We ran HSE06 on the (100) facet of tantalum tungsten boride (Ta₂WB₂) (P4/mbm, #127) (9.1 Å thick) and found that its work function is 4.21 eV.